First-principles data

According to r²SCAN with HSE06 band edges, an oxygen vacancy (V_O) in Ba3Si2B6O16 in P-1 (2i position, fractional coordinates 0.37, 0.95, 0.2) (remark: further charges may be stable) has a transition level above valence band (+2/0) of 3.48 eV and a transition level below conduction band (+2/0) of 3.89 eV.

According to r²SCAN, Ag6GeF12 in R-3 has a shear modulus of 8.2 GPa, a Young's modulus of 23.7 GPa, a Poisson ratio of 0.44, a density of 5.66 g/cm³, a hydrostatic bulk modulus of 61.9 GPa and a universal anisotropy index of 0.78.

At the r²SCAN+rVV10 with HSE06 band edges level, lithium oxide (111) with a platinum diselenide (0001) overlayer (remark: this method failed a lab check: a barrier's change between two metals on one substrate) shows an electron barrier of 5.67 eV and a hole barrier of 1.00 eV.

According to r²SCAN+rVV10 shifted to the HSE06 gap, Pb4MnS5 in I4 has a theoretical onset above band gap of 0.16 eV, an onset of direct absorption at 10 per μm of 2.21 eV, a direct absorption at 589 nm of 6.5 per μm and an efficiency of an ideal solar cell 0.5 μm thick by direct absorption of 25.4 %.

At the r²SCAN level, Ga4AlAs5 in I-4 (+1.5% biaxial strain in the (001) plane) shows a strain normal to the (001) plane of -1.327 %.

At the r²SCAN level, Ti2Fe2RuIrGa2 in P-4m2 shows a density of 10 g/cm³.

According to LDA, Bi2In2S in R-3m has a density of states within about 0.2 eV of the Fermi level of 0.460 states/eV per atom.

At the HSE level, NbPtCu4 in F-43m shows a theoretical band gap of 0.0 eV.